| Compound | Space group | System | Theory | V/N [A^3/atom] |
|---|---|---|---|---|
| GaBNAs | P-6m2 | at 0.5 GPa | rev-vdW-DF2 | 15.9 |
| ordered Hg₀.₂Cd₀.₈Se | I4̄, No. 82 | - | r²SCAN+SOC | 28.9 |